Calculations on orthorhombic Sr₂Ta₂O₇ (space group Cmcm, orthorhombic) with r2SCAN + SOC yield a valence-band spin splitting Δ_v of 0.00 meV, a valence-band spin-splitting strength α_v of 0.00 eV Å, a conduction-band spin splitting of 0.00 meV and a conduction band spin splitting parameter α_c of 0.00 eV Å.
Calculations on trigonal Ca₃ZnGe₅O₁₄ (space group P321, trigonal) with r2SCAN + SOC yield a valence-band spin splitting Δ_v of 6 meV and a conduction-band spin splitting of 0.00 meV.
Calculations on monoclinic NaBeInBr₄ (space group P2₁/m, monoclinic) with r2SCAN + SOC yield a valence-band spin splitting Δ_v of 0.00 meV, a valence-band spin-splitting strength α_v of 0.00 eV Å, a conduction-band spin splitting of 0.00 meV and a conduction band spin splitting parameter α_c of 0.00 eV Å.
Calculations on AlBr2Cl (space group Amm2) with r2SCAN + SOC yield a valence-band spin splitting Δ_v of 3 meV and a conduction-band spin splitting of 0.00 meV.
With r2SCAN + SOC, we obtain for C11H11FO2 (space group P21) a valence-band spin splitting Δ_v of 0.00 meV and a conduction-band spin splitting of 0.00 meV.
With r2SCAN + SOC, we obtain for monoclinic C₈H₉F₂N₃O₄ (space group P2₁, monoclinic) a valence-band spin splitting Δ_v of 0.00 meV and a conduction-band spin splitting of 0.00 meV.
Calculations on KTlZrTe3 (space group P21/m) with r2SCAN + SOC yield a valence-band spin splitting Δ_v of 0.00 meV, a valence-band spin-splitting strength α_v of 0.00 eV Å, a conduction-band spin splitting of 0.00 meV and a conduction band spin splitting parameter α_c of 0.00 eV Å.
With r2SCAN + SOC, we obtain for NASICON-type Na₄Zr₂Si₃O₁₂ a valence-band spin splitting Δ_v of 0.00 meV, a valence-band spin-splitting strength α_v of 0.00 eV Å, a conduction-band spin splitting of 0.00 meV and a conduction band spin splitting parameter α_c of 0.00 eV Å.
Calculations on triclinic Li₂Mg₂Si₄O₁₁ (space group P1̄, triclinic) with r2SCAN + SOC yield a valence-band spin splitting Δ_v of 0.00 meV, a valence-band spin-splitting strength α_v of 0.00 eV Å, a conduction-band spin splitting of 0.00 meV and a conduction band spin splitting parameter α_c of 0.00 eV Å.
Calculations on tetragonal MgInRhO₄ (space group P4₁22, tetragonal) with r2SCAN + SOC yield a valence-band spin splitting Δ_v of 10 meV, a valence-band spin-splitting strength α_v of 0.09 eV Å and a conduction-band spin splitting of 0.00 meV.
With r2SCAN + SOC, we obtain for monoclinic C₈H₂₂I₄N₂Pb (space group P2₁/c, monoclinic) a valence-band spin splitting Δ_v of 0.00 meV, a valence-band spin-splitting strength α_v of 0.00 eV Å, a conduction-band spin splitting of 0.00 meV and a conduction band spin splitting parameter α_c of 0.00 eV Å.
With r2SCAN + SOC, we obtain for SrHfSi2O7 (space group C2) a valence-band spin splitting Δ_v of 0.00 meV and a conduction-band spin splitting of 0.00 meV.
With r2SCAN + SOC, we obtain for α-CdP₂O₆ a valence-band spin splitting Δ_v of 0.00 meV, a valence-band spin-splitting strength α_v of 0.00 eV Å, a conduction-band spin splitting of 0.00 meV and a conduction band spin splitting parameter α_c of 0.00 eV Å.
Calculations on C10H12N2O2 (space group P21) with r2SCAN + SOC yield a valence-band spin splitting Δ_v of 0.00 meV and a conduction-band spin splitting of 0.00 meV.
Calculations on monoclinic Na₅BiO₅ (space group C2/m, monoclinic) with r2SCAN + SOC yield a valence-band spin splitting Δ_v of 0.00 meV, a valence-band spin-splitting strength α_v of 0.00 eV Å, a conduction-band spin splitting of 0.00 meV and a conduction band spin splitting parameter α_c of 0.00 eV Å.
Calculations on orthorhombic Ac₃SbN₂ (space group Cmcm, orthorhombic) with r2SCAN + SOC yield a valence-band spin splitting Δ_v of 0.00 meV, a valence-band spin-splitting strength α_v of 0.00 eV Å, a conduction-band spin splitting of 0.00 meV and a conduction band spin splitting parameter α_c of 0.00 eV Å.
Calculations on trigonal Bi₂O₃ (space group P3̄m1, trigonal) with r2SCAN + SOC yield a valence-band spin splitting Δ_v of 0.00 meV, a valence-band spin-splitting strength α_v of 0.00 eV Å, a conduction-band spin splitting of 0.00 meV and a conduction band spin splitting parameter α_c of 0.00 eV Å.
With r2SCAN + SOC, we obtain for rhombohedral CdPdO₃ (space group R3̄, rhombohedral) a valence-band spin splitting Δ_v of 0.00 meV, a valence-band spin-splitting strength α_v of 0.00 eV Å, a conduction-band spin splitting of 0.00 meV and a conduction band spin splitting parameter α_c of 0.00 eV Å.
With r2SCAN + SOC, we obtain for monoclinic Li₄YSbO₆ (space group C2, monoclinic) a valence-band spin splitting Δ_v of 0.00 meV and a conduction-band spin splitting of 0.00 meV.
With r2SCAN + SOC, we obtain for Li6ZnI8 (space group Fm-3m) a valence-band spin splitting Δ_v of 0.00 meV, a valence-band spin-splitting strength α_v of 0.00 eV Å, a conduction-band spin splitting of 0.00 meV and a conduction band spin splitting parameter α_c of 0.00 eV Å.
With r2SCAN + SOC, we obtain for triclinic Tl₄Mo₅O₁₇ (space group P1̄, triclinic) a valence-band spin splitting Δ_v of 0.00 meV, a valence-band spin-splitting strength α_v of 0.00 eV Å, a conduction-band spin splitting of 0.00 meV and a conduction band spin splitting parameter α_c of 0.00 eV Å.
With r2SCAN + SOC, we obtain for PbC2O4 (space group P-1) a valence-band spin splitting Δ_v of 0.00 meV, a valence-band spin-splitting strength α_v of 0.00 eV Å, a conduction-band spin splitting of 0.00 meV and a conduction band spin splitting parameter α_c of 0.00 eV Å.
Calculations on triclinic C₃H₃KN₁₀O₂ (space group P1̄, triclinic) with r2SCAN + SOC yield a valence-band spin splitting Δ_v of 0.00 meV, a valence-band spin-splitting strength α_v of 0.00 eV Å, a conduction-band spin splitting of 0.00 meV and a conduction band spin splitting parameter α_c of 0.00 eV Å.
With r2SCAN + SOC, we obtain for monoclinic Ba₃As₂S₇ (space group C2/c, monoclinic) a valence-band spin splitting Δ_v of 0.00 meV, a valence-band spin-splitting strength α_v of 0.00 eV Å, a conduction-band spin splitting of 0.00 meV and a conduction band spin splitting parameter α_c of 0.00 eV Å.
With r2SCAN + SOC, we obtain for trigonal Sc₂O₂Se (space group P3̄m1, trigonal) a valence-band spin splitting Δ_v of 0.00 meV, a valence-band spin-splitting strength α_v of 0.00 eV Å, a conduction-band spin splitting of 0.00 meV and a conduction band spin splitting parameter α_c of 0.00 eV Å.
With r2SCAN + SOC, we obtain for monoclinic HfSnGe₂O₇ (space group C2, monoclinic) a valence-band spin splitting Δ_v of 2 meV, a conduction-band spin splitting of 18 meV and a conduction band spin splitting parameter α_c of 0.12 eV Å.
Calculations on C16H16O2 (space group P21/c) with r2SCAN + SOC yield a valence-band spin splitting Δ_v of 0.00 meV, a valence-band spin-splitting strength α_v of 0.00 eV Å, a conduction-band spin splitting of 0.00 meV and a conduction band spin splitting parameter α_c of 0.00 eV Å.
With r2SCAN + SOC, we obtain for orthorhombic ordered RaTe₀.₂₅Se₀.₇₅ (space group Pmmm, orthorhombic) a valence-band spin splitting Δ_v of 0.00 meV, a valence-band spin-splitting strength α_v of 0.00 eV Å, a conduction-band spin splitting of 0.00 meV and a conduction band spin splitting parameter α_c of 0.00 eV Å.
With r2SCAN + SOC, we obtain for SrGaNbO5 (space group C2/c) a valence-band spin splitting Δ_v of 0.00 meV, a valence-band spin-splitting strength α_v of 0.00 eV Å, a conduction-band spin splitting of 0.00 meV and a conduction band spin splitting parameter α_c of 0.00 eV Å.
With r2SCAN + SOC, we obtain for SrCa3Sn2 (space group Pmc21) a valence-band spin splitting Δ_v of 6 meV, a valence-band spin-splitting strength α_v of 0.13 eV Å and a conduction-band spin splitting of 0.00 meV.
Calculations on monoclinic FrY₅S₈ (space group C2/m, monoclinic) with r2SCAN + SOC yield a valence-band spin splitting Δ_v of 0.00 meV, a valence-band spin-splitting strength α_v of 0.00 eV Å, a conduction-band spin splitting of 0.00 meV and a conduction band spin splitting parameter α_c of 0.00 eV Å.
With r2SCAN + SOC, we obtain for trigonal ScTiSbO₆ (space group P3̄1c, trigonal) a valence-band spin splitting Δ_v of 0.00 meV, a valence-band spin-splitting strength α_v of 0.00 eV Å, a conduction-band spin splitting of 0.00 meV and a conduction band spin splitting parameter α_c of 0.00 eV Å.